Calculated properties

formula	space group	case	theory	remark	result
Ag₂HgSnTe₃S	Cm	interstitial H (Hᵢ)	r2SCAN+rVV10 with HSE06 band edges	-	trap level Et − Ev (+/0) 0.55 eV; trap depth Ec − Et (+/0) 0.01 eV
amorphous Pb38Nb32Bi30 oxide	-	-	r2SCAN+rVV10	a learned potential made the glass; this method failed its lab check; its conductivities tend to be low	Allen–Feldman thermal conductivity κAF at T = 100 K 0.246 W/(m·K); Allen–Feldman thermal conductivity κAF at T = 150 K 0.317 W/(m·K); Allen–Feldman thermal conductivity κAF at T = 200 K 0.370 W/(m·K); Allen–Feldman thermal conductivity κAF at T = 250 K 0.409 W/(m·K); Allen–Feldman thermal conductivity κAF at T = 400 K 0.471 W/(m·K); Allen–Feldman thermal conductivity κAF at T = 500 K 0.491 W/(m·K)
YMn₃Ni₂	P6/mmm	-	v2-sregTM	not the ground state	magnetic moment per atom 0.80 μB per atom
Fe2PdO5	C2/c	-	r2SCAN+U	-	compression modulus 198 GPa
ordered Mg₀.₅Zn₀.₅Se	I-42d	p-type transport	HSE06 + spin-orbit coupling	-	Seebeck coefficient at 900 K and a carrier concentration of 1e+18 cm⁻³ 707 uV/K; Seebeck coefficient at 900 K and a carrier concentration of 1e+19 cm⁻³ 510 uV/K; Seebeck coefficient at 900 K and a carrier concentration of 1e+20 cm⁻³ 315 uV/K; Seebeck coefficient at 900 K and a carrier concentration of 1e+21 cm⁻³ 146 uV/K
Ba₂Ni₅Ga₄	Fmmm	-	r2SCAN meta-GGA	-	magnetic moment per atom 0.05 μB per atom
CuMnCr₄Se₈	F-43m	T = 300 K	r2SCAN meta-GGA	metallic, and in good metals electrons carry most of the heat; the lattice part leaves out scattering by electrons, so may be too high	κ_lat 9.4 W/(m·K); isotopically pure κph 9.6 W/(m·K); phonon thermal conductivity κph in grains of size 100 nm 4.4 W/(m·K); lattice thermal diffusivity αL 5.0 mm²/s; volumetric heat capacity at constant volume 1.87 MJ/(m³ K); heat-capacity-weighted phonon–phonon linewidth in per cent of frequency 0.70
NiInF6	P-1	-	r2SCAN+U	-	ΔE_hull 23 meV per atom; density ρ 4.83 g/cm3
HfS₃	Cmcm	As dopant on a S site (As_S), 8g site at (0.2, 0.91, 0.25)	DD-RSH-CAM	-	trap level Et − Ev (0/-) 1.43 eV; trap depth Ec − Et (0/-) 0.67 eV
V₆Ru₅Rh	C2/m	-	r2SCAN meta-GGA	-	bulk resistivity times mean free path along the axis where the product is largest 43.6 ×10⁻¹⁶ Ω m²
Ta2Rh2GaSb	I-42d	-	r2SCAN meta-GGA	-	gallium electric field gradient (Vzz) -1.14 ×10²¹ V/m²; quadrupole asymmetry parameter for gallium 0.00; Ga quadrupolar coupling magnitude 4.73 MHz; highest-frequency Ga NQR line 2.36 MHz; antimony electric field gradient (Vzz) 1.65 ×10²¹ V/m²; quadrupole asymmetry parameter for antimony 0.00
ZrNiCu	Cmcm	-	r2SCAN meta-GGA	-	compression modulus 157 GPa